- Zn4MgSe5 in P3m1: a switching path (energies and Berry phases in r2SCAN) ideal switching field 62.3 MV/cm